DFT results

Crystal  Symmetry  Case  Functional  Remark  Result
In5N3As2  C2, #5  -  SG4  -  ΔEf 0.09 eV atom⁻¹
MoMn2Sr3O9  P-3m1, #164  -  r2SCAN+U  -  elastic constant C11 275 GPa; elastic constant C12 100 GPa; elastic constant C13 95.1 GPa; elastic constant C33 285 GPa; elastic constant C44 81.1 GPa; elastic constant C14 8.2 GPa
SnZnCu2Te2Se2  Fmm2, #42  -  r2SCAN+rVV10  -  Cu phonon band center 124 cm-1; Zn phonon band center 136 cm-1; Sn phonon band center 132 cm-1; Te phonon band center 119 cm-1; Se phonon band center 150 cm-1
FeZnAg2F7 weberite  -  -  r2SCAN+U  -  theoretical lowest direct bandgap 1.54 eV
EuNa4Ge2Te6  C2, #5  -  r2SCAN+rVV10  -  mean atomic volume 31.2 Å^3/atom
ZnGaInO4  P2/m, #10  F–Hf defect pair (F_{i}–Hf_{In}), atomically ordered alloy  HSE06  the host may rearrange around Hf_In–F_i(+1); Hf_In–F_i can rearrange into a lower defect  total spin moment for q = +1 1 μ_B
Pt2RuLa4  Pbam, #55  -  r2SCAN  -  (ρλ)_max (worst transport axis) 33.3 ×10⁻¹⁶ Ω m²
TiPr2O5  Pnma, #62  -  r2SCAN  -  bulk modulus B 134 GPa
Sr4Bi2O  I4/mmm  -  r2SCAN and r2SCAN+rVV10  has imaginary modes  optical dielectric constant 8.10; refractive index n 2.85; birefringence 0.113; reflectance in the transparent region below the gap 0.230; electronic polarizability 36.6 Å³ per formula unit; highest polar LO phonon frequency 328 cm-1
CsICl6  R-3m, #166  -  r2SCAN+D3(BJ)-ATM  -  min. optical phonon freq. at Γ (imag. as negative) -32.13 cm-1; average high-frequency dielectric constant 3.732; long-wavelength index of refraction (isotropic average) 1.932; refractive index difference ne − no 0.121
WMo3Te2Se6  P-6m2  at 600 K  r2SCAN+rVV10  -  median group speed of heat-carrying modes in the direction of best heat conduction 2.3 km/s; median relaxation time of heat-carrying phonons along the highest-κ direction 18 ps
Au3Y  Pmmn, #59  -  vdW-DF-cx  -  ΔEf -0.75 eV atom⁻¹